Computed values

TiTaB4 (titanium tantalum boride) (P6/mmm) by r2SCAN meta-GGA => plasma energy ħω_p 7.12 eV, rms Fermi velocity ⟨v_F²⟩^(1/2) 8.71 ×10⁵ m/s, bulk resistivity × electron mean free path 8.61 ×10⁻¹⁶ Ω m², lowest plasma frequency ωp 7.11 eV, ħω_p (max) 7.16 eV, electrical resistivity times electron mean free path (ρ·λ) for transport along the best axis 8.55 ×10⁻¹⁶ Ω m²
molybdenum(110) bonded to V-terminated 211 MAX-structured vanadium aluminum carbide (0001) by r2SCAN+rVV10 => interfacial separation 2.27 angstrom
UTl3 intermetallic (Pm-3m) by r2SCAN meta-GGA => real permittivity ε′ at 633 nm -16, ε″(633 nm) 20
BaAl (R-3m), Tl substituting for Al, 1 in 14 by DFT-LDA (remark: doubtful: it includes the strain energy of another functional's geometry) => substitution energy -0.24 eV
MoRh2B4 (molybdenum rhodium boride) (Immm) by r2SCAN meta-GGA => stiffness coefficient c11 478 GPa, stiffness coefficient c12 227 GPa, stiffness coefficient c13 220 GPa, stiffness coefficient c22 501 GPa, stiffness coefficient c23 220 GPa, stiffness coefficient c33 558 GPa
C12H8Br2O4S2 (C2/c) by r2SCAN+rVV10 => principal component of the electric field gradient at the sulfur site 19.3 ×10²¹ V/m², quadrupole asymmetry parameter for sulfur 0.93, absolute value of the nuclear quadrupole coupling constant of sulfur 32.4 MHz, highest pure quadrupole resonance frequency of sulfur 18.4 MHz, principal component of the electric field gradient at the bromine site 79.3 ×10²¹ V/m², quadrupole asymmetry parameter for bromine 0.03
SrInAs (strontium indium arsenide) (Pnma) by r2SCAN + SOC (remark: The undoped crystal's own electrons and holes change the coefficient by 10 μV/K or more up to 10²⁰ per cm³ at 300 K, up to 10²⁰ at 600 K and up to 10²⁰ at 900 K, and the second set's often at heavier doping and lower temperature too. Those values, of which some even have their sign reversed, hang on the overlap, and on giving electrons and holes the same relaxation time. r2SCAN can close a real gap. HSE06 gives these bands no gap) => undoped Seebeck coefficient at 300 K in the density-of-states scattering model 9 μV/K, undoped Seebeck coefficient at 600 K in the density-of-states scattering model 41 μV/K, undoped Seebeck coefficient at 900 K in the density-of-states scattering model 62 μV/K
AuZr4S8 (gold zirconium sulfide) (F-43m) by r2SCAN meta-GGA => real permittivity ε′ at 633 nm 13, ε″(633 nm) 3.3
LaZnAl11O19 (lanthanum zinc aluminum oxide) (P63mc) by r2SCAN meta-GGA => electron effective mass for density of states calculations 30 m0, effective density of states in the conduction band at 300 K 4e+21 cm⁻³, splitting between the lowest and second-lowest conduction bands 0.00 eV, mh* 5.3 m0, m*_DOS,h 10 m0, Nv at 300 K 7.9e+20 cm⁻³
Mg4CdS5 (magnesium cadmium sulfide) (P3m1), (11-20) slab, Mg4CdS5 termination above Mg4CdS5 by r2SCAN meta-GGA => calculated surface band gap 2.70 eV
La3Ag9Au2 (Immm) by r2SCAN meta-GGA => density of states at the Fermi level with spin-orbit coupling 0.50 per eV per atom
Ba3 O5 Si1 (I4/mcm), at 300 K by r2SCAN meta-GGA => force from third-order IFCs as % of that from second-order IFCs at classical thermal displacements 16
Sc12TiAl3 intermetallic (P4/mmm) by r2SCAN meta-GGA => modulus of rigidity 39.7 GPa, tensile modulus 98.5 GPa, Poisson ratio (ν) 0.24, D_calc 3.13 g/cm3, bulk modulus 63.6 GPa, universal anisotropy index A^U 0.49
Ge3 O8 Pb1 (Immm) by r2SCAN meta-GGA => calculated minimum direct band gap 1.109 eV
AlPO4 (P6422), +2% biaxial strain in the (0001) plane by DFT-LDA => calculated Eg 5.38 eV; vs lab value: unstrained AlPO4 (phase not stated): optical gap = 8.1 eV
LuMnF5 (lutetium manganese fluoride) (C2/c) by HSE06 hybrid DFT => largest magnitude of the magnetisation integrated over one Mn-centred atomic sphere 4.17 Bohr magnetons
C6H18Cl4CoN2 (P-1) by r2SCAN+rVV10 => electron effective mass for density of states calculations 15 m0, effective density of states in the conduction band at 300 K 1.5e+21 cm⁻³, gap to the next-higher conduction band in the same spin channel 0.00 eV, E_CBM(opposite spin) − E_CBM 2.18 eV, m*_DOS,h 14 m0, Nv at 300 K 1.3e+21 cm⁻³
B1 La1 N1 Rh1 (P4/nmm) by r2SCAN meta-GGA => ħω_max 120 meV
Ti0.83Bi0.17O1.915 glass by r2SCAN+rVV10 (remark: a learned potential made the glass) => Cahill-Pohl minimum thermal conductivity at 300 K 1.0 W m-1 K-1, Cahill–Pohl κ_min(T → ∞) 1.2 W m-1 K-1, longitudinal speed of sound 5.34 km s⁻¹, transverse speed of sound 2.82 km s⁻¹
lead(100) contact to ML molybdenum diselenide by r2SCAN+rVV10 => ideal work of separation (unrelaxed) 0.375 J/m², interfacial spacing 3.33 angstrom, work function Φ of the contact 3.98 eV, ΔE_vac on adding the sheet 0.357 eV
Ge1 O5 Sr3 (P4/ncc), Cl-for-O substitution (ClO), site 4c at 0.25 0.25 0.21, in the growth that favours it most by r2SCAN with HSE06 band edges => formation energy for EF in the middle of the band gap -0.18 eV
La2MgAlTe5 (lanthanum magnesium aluminum telluride) (Cmc21) by r2SCAN+rVV10 => electronic density of states at the Fermi level N(EF) 0.25 per eV per atom
NiPt9In2 intermetallic (P4/mmm) by r2SCAN meta-GGA => Ni 3d PDOS per atom integrated over occupied states 8.6, occupied Ni 3d band centre relative to EF -2.40 eV, Pt 5d PDOS per atom integrated over occupied states 9.0, occupied Pt 5d band centre relative to EF -3.29 eV, In 5s PDOS per atom integrated over occupied states 1.1, occupied In 5s band centre relative to EF -6.66 eV
K2AgNbS4 (Fddd) by r2SCAN+rVV10 shifted to the HSE06 gap => direct optical absorption onset E_onset at 1 μm⁻¹ 3.13 eV, calculated absorption edge offset above Eg 0.06 eV, direct optical absorption onset E_onset at 10 μm⁻¹ 3.54 eV, absorption coefficient at 589 nm from direct transitions 0.00 per μm, ideal solar conversion efficiency of a 0.5 micron thick PV cell without phonon-assisted absorption 3.3 %